{"formula": "Sc3CoCu2", "sg": "#123", "xc": "DFT (PBEsol)", "volume of the unit cell [Å³]": 95.46, "number of atoms in the cell": 6, "volume per atom [Å³]": 15.91}